Calculated properties

Formula & Symmetry & Functional & Phonon-limited resistivity at 77 K by Ziman's formula [μΩ cm] \\
\hline
Zr2SiSb3 & P-4m2 & the Boltzmann equation for a metal (r2SCAN, scaled by Ziman's formula, with PBEsol's spin-orbit correction) & 5.05 \\